Rb2Ag2CdHgSe4 in No. 21 was studied in HSE06 hybrid DFT, where its bulk modulus B0 equals 24 GPa.
Ti3Rh3Ni2B in No. 189 was studied in MACE-MPA-0 (machine-learned potential), where its bulk modulus B0 equals 198 GPa.
Sr2BeAs2 in No. 36 was studied in DFT (PBEsol), where its bulk modulus B0 equals 44 GPa.
LaAsO3 in No. 14 was studied in r2SCAN meta-GGA, where its bulk modulus B0 equals 82 GPa.